* tetragonal NbP in #109: PBE unit cell volume (8 atoms) 128.3 Å³
* tetragonal MgPd₂Zr in #107: EAM (force field) unit cell volume 592.1 Å³, number of formula units Z 8, volume per atom 18.50 Å³
* melilite-type Be₂GeO₇Pr₂: r2SCAN (remark: not the ground state) unit cell volume 282.4 Å³, number of formula units Z 2
* Li4Br3Cl in Pm-3m: PET-OMat-S+D3(BJ) (machine-learned potential) unit cell volume 148.8 Å³, number of formula units Z 1
* orthorhombic AsSZr in #71: HSE06+D3 unit cell volume 217.7 Å³, number of atoms in the cell 12, volume per atom 18.14 Å³
* tetragonal AlCu₄InSc₆ in #139: PBEsol unit cell volume 427.6 Å³, number of formula units Z 2
* monoclinic Br₄O₄TiZr in #5: rVV10 unit cell volume 447.3 Å³, number of atoms in the cell 20, volume per atom 22.36 Å³
* monoclinic SSeZr in #12: r²SCAN+rVV10 unit cell volume (Z = 4) 291.7 Å³, volume per atom 24.31 Å³
* trigonal AgAl₃Ti in #156: r2SCAN unit cell volume (5 atoms) 90.09 Å³
* PbNbS2 in P-3m1: r2SCAN unit cell volume (8 atoms) 178.5 Å³
* IrNi5CuAu in Immm: PBEsol unit cell volume (16 atoms) 190.0 Å³, volume per atom 11.87 Å³
* orthorhombic Mn₃Sb₂Ta₃ in #25: PBE unit cell volume (8 atoms) 133.3 Å³, volume per atom 16.67 Å³
* orthorhombic BaCO₃ in #40: r2SCAN unit cell volume (Z = 4) 320.3 Å³
* orthorhombic In₂O₁₂P₂STl₂ in #19: HSE06 unit cell volume 1091 Å³, number of atoms in the cell 76
* tetragonal ClNPt₂ in #115: PBEsol unit cell volume (Z = 1) 60.02 Å³, volume per atom 15.01 Å³
* monoclinic AsPSb₂Th₄ in #10: r²SCAN+rVV10 unit cell volume 231.2 Å³, number of formula units Z 1, volume per atom 28.90 Å³
* orthorhombic Si₂TaTi in #25: r2SCAN unit cell volume (4 atoms) 61.12 Å³
* orthorhombic BReV in #46: r2SCAN unit cell volume (12 atoms) 131.0 Å³, volume per atom 10.92 Å³
* trigonal BiBrSn in #156: r²SCAN+D3(BJ) unit cell volume 101.6 Å³, number of formula units Z 1
* monoclinic GeMg₂O₆Si in #8: MACE-MPA-0+D3(BJ) (machine-learned potential) unit cell volume 194.1 Å³, number of formula units Z 2
* ZrV3Se8 in R-3m: r²SCAN+rVV10 unit cell volume (hexagonal axes) 805.5 Å³, number of formula units Z 3, volume per atom 22.37 Å³
* tetragonal KRh₂Sb₂ in #139: r²SCAN+rVV10 unit cell volume (Z = 2) 245.6 Å³
* tetragonal Al₄FeNi₃ in #123: PBEsol unit cell volume 93.16 Å³, number of formula units Z 1
* B1 BrK: r2SCAN unit cell volume (Z = 4) 288.6 Å³
* TaRu2Al2Ge in I4/mmm: HISS+SOC unit cell volume (24 atoms) 336.9 Å³
* HoTiSi in P4/nmm: PBE unit cell volume 122.1 Å³, number of atoms in the cell 6
* ZrHfGe2 in Pmmn: PET-MAD-S 1.6 (machine-learned potential) unit cell volume 149.9 Å³, number of formula units Z 2
* tetragonal La₄MgZn in #123: r2SCAN unit cell volume 192.2 Å³, number of atoms in the cell 6, volume per atom 32.03 Å³
* monoclinic C₃Nb₄Si₃V₂ in #15: r2SCAN unit cell volume 621.6 Å³, number of atoms in the cell 48
* monoclinic Ge₂S₅SiSn in #8: PBE unit cell volume (Z = 2) 403.4 Å³
* triclinic O₁₂Te₃W in #2: r2SCAN unit cell volume (16 atoms) 188.6 Å³
* tetragonal S₄SnZn₃ in #121: r2SCAN unit cell volume 360.7 Å³, number of atoms in the cell 16